| crystal | symmetry | case | method | result |
|---|---|---|---|---|
| Pd6BiSb | P4/mmm | - | r2SCAN | nearest-neighbour Pd–Pd distance 2.81 angstrom; shortest Pd–Sb distance 2.84 angstrom; shortest Pd–Bi distance 2.88 angstrom |
| wurtzite zinc(II) oxide | - | substitutional Mg impurity at the Zn site complexed with a vacant O site | HSE06 | pair binding energy (positive = bound) for Mg_{Zn}[0] + Va_{O}[+2] ⇌ (Mg_{Zn}–Va_{O})[+2] -0.20 eV; pair binding energy (positive = bound) for Mg_{Zn}[0] + Va_{O}[0] ⇌ (Mg_{Zn}–Va_{O})[0] -0.45 eV |